r2SCAN run on tetragonal SrRuO₄ in I4₁/amd, #141 finished: ruthenium 4d occupation number per atom = 5.4, ruthenium 4d band centre (filled states only, valence band top at zero) = -5.79 eV, oxygen 2p occupation number per atom = 4.8, oxygen 2p band centre (filled states only, valence band top at zero) = -3.83 eV
r2SCAN run on tetragonal Mg₂Rh₅PtB₂ in P4/mbm, #127 finished: unscreened Drude ħω_p = 4.24 eV, minimum unscreened plasma energy over polarizations = 2.63 eV, lowest plasmon energy ħω_pl = 15.95 eV, plasmonic quality factor −ε_1/ε_2 at 633 nm = 0.16, percentage of solar radiation absorbed by an opaque slab = 39 %, visible transmittance T_vis at a film thickness of 10 nm = 21 %
r²SCAN + spin-orbit coupling run on CH4CsN3 in Pnma, holes finished: absolute Seebeck coefficient S(T = 300 K) at doping level N = 1e+18 cm⁻³ = 656 uV/K, absolute Seebeck coefficient S(T = 300 K) at doping level N = 1e+19 cm⁻³ = 458 uV/K, absolute Seebeck coefficient S(T = 300 K) at doping level N = 1e+20 cm⁻³ = 263 uV/K, absolute Seebeck coefficient S(T = 300 K) at doping level N = 1e+21 cm⁻³ = 95 uV/K
HSE06 run on trigonal Hg₂Mg₄S₃Se₃ in P3m1, #156 finished: lowest zone-center optical phonon frequency (negative if imaginary) = 21.08 cm-1
r2SCAN run on tetragonal Ca₃AsFBr₂ in P4/mmm, #123 finished: directionally averaged hole effective mass (harmonic mean) = 0.389 m0
r2SCAN run on AcPtI, two-dimensional crystal finished: electron affinity (EA) = 3.94 eV
r²SCAN+rVV10 run on HfGeTe4 in Cmc21 finished: largest phonon frequency in the Brillouin zone = 230 cm-1, highest zone-centre LO frequency = 230 cm-1, mean phonon frequency = 117 cm-1, Debye characteristic temperature from the first moment of the phonon spectrum = 225 K, maximum phonon gap = 23 cm-1, vibrational zero-point energy = 21.9 meV atom⁻¹
r2SCAN run on Rb(HF)(H2PO4) in Pna21 finished: formation energy relative to the convex hull = 0.0 meV atom⁻¹, cohesive energy = 4.26 eV per atom, density = 2.69 g/cm3
r²SCAN with HSE06 band edges run on rhombohedral Cu₆Hg₃As₄S₁₂ in R3, #146, point defect La_Hg, at the allowed chemical potentials that minimize its formation energy finished: charge-state +1 formation energy (E_F at the VB maximum) = 1.11 eV, charge-state 0 formation energy (E_F at the VB maximum) = 2.24 eV, charge-state -1 formation energy (E_F at the VB maximum) = 3.12 eV
the Boltzmann equation for a metal (r²SCAN, scaled by Ziman's formula, with PBEsol's spin-orbit correction) run on LuPd2Ag2 in Cmmm, spin-orbit: if heavy finished: phonon contribution to the resistivity at 77 K from Ziman's formula with the r2SCAN functional and any spin-orbit coupling (SOC) correction = 1.31 uOhm cm
PBEsol+DMFT run on MoVSe4 in Pmma, Cl substituting for Se (next to 1 Mo and 2 V), 1 in 16 finished: largest long-lived d-shell local moment in the paramagnetic state = 0.419 μB, largest instantaneous d-shell moment m_inst = 1.873 μB
r2SCAN run on tetragonal Li₂MoSiN₄ in I4̄, #82 finished: bulk modulus B_0 = 95 GPa
r2SCAN run on orthorhombic AuZnAl in Fddd, #70 finished: intraband plasma frequency = 6.84 eV, Fermi-surface rms average of v_F = 9.94 ×10⁵ m/s, λ × ρ_0 = 11.1 ×10⁻¹⁶ Ω m², minimum plasma frequency = 6.29 eV, maximum plasma frequency = 7.32 eV, ρ × λ (best axis) = 9.87 ×10⁻¹⁶ Ω m²
r²SCAN + spin-orbit coupling run on monoclinic CaBi₄O₉ in P2/c, #13, CB electrons finished: absolute Seebeck coefficient S(T = 300 K) at doping level N = 1e+18 cm⁻³ = -531 uV/K, absolute Seebeck coefficient S(T = 300 K) at doping level N = 1e+19 cm⁻³ = -334 uV/K, absolute Seebeck coefficient S(T = 300 K) at doping level N = 1e+20 cm⁻³ = -152 uV/K, absolute Seebeck coefficient S(T = 300 K) at doping level N = 1e+21 cm⁻³ = -53 uV/K
r2SCAN run on tetragonal ErSF in P4/nmm, #129, at 600 kelvin finished: cutoff frequency for 50% of the phonon heat transport in 100 nm grains = 79 cm-1, cutoff frequency for 90% of the phonon heat transport in 100 nm grains = 261 cm-1
vdW-DF2 run on VSe2 in R-3m finished: average DOS within approximately ±0.4 eV of the Fermi level = 0.819 states/eV per atom, spin polarisation in the vicinity of the Fermi level = 69.94 %, maximum atom-resolved spin moment = 1.196 μB